Computed values

crystal  space group  case  functional  result
ScHfZrRh  P4mm, no. 99  -  DFT (r2SCAN)  energy above hull 64 meV/atom; cohesive energy 5.87 eV/atom; states at Fermi level 0.79 per eV per atom; unenhanced Sommerfeld coefficient 7.44 mJ/(mol K²); density 8.61 g/cm³; formation energy with spin-orbit coupling -0.487 eV/atom
Ca2Pd3P3  Immm, no. 71  -  DFT (r2SCAN)  energy above hull 0.0 meV/atom; cohesive energy 4.35 eV/atom; states at Fermi level 0.26 per eV per atom; unenhanced Sommerfeld coefficient 4.88 mJ/(mol K²); density 5.74 g/cm³
MgNb2Ir3  P4/mmm, no. 123  -  DFT (r2SCAN)  energy above hull 36 meV/atom; cohesive energy 6.54 eV/atom; states at Fermi level 0.78 per eV per atom; unenhanced Sommerfeld coefficient 10.98 mJ/(mol K²); density 13.93 g/cm³; formation energy with spin-orbit coupling -0.542 eV/atom
dihafnium nitride (Hf2N)  R-3m, no. 166  -  DFT (r2SCAN)  energy above hull 99 meV/atom; cohesive energy 7.10 eV/atom; states at Fermi level 0.44 per eV per atom; unenhanced Sommerfeld coefficient 3.15 mJ/(mol K²); density 13.26 g/cm³; formation energy with spin-orbit coupling -1.264 eV/atom
CuIn2  Fm-3m, no. 225  -  DFT (r2SCAN)  heat capacity at constant pressure at 300 K 76.02 J/(mol K); entropy at 298.15 K 126.09 J/(mol K)
Pt4CoAl5  P4/mmm, no. 123  applied [001]–[100] shear of +1.5%  PBEsol+DMFT  electronic heat capacity coefficient γ 13.54 mJ/(mol K²)
D022 NbPd3  I4/mmm  -  r2SCAN, quasi-harmonic to first order, at constant pressure, with the electrons' part, if any  heat capacity at constant pressure at 300 K by r2SCAN 98.8 J/(mol K)
CaLa  P-3m1  -  DFT (r2SCAN)  energy above hull 8 meV/atom; cohesive energy 3.00 eV/atom; states at Fermi level 0.84 per eV per atom; unenhanced Sommerfeld coefficient 3.98 mJ/(mol K²); density 3.61 g/cm³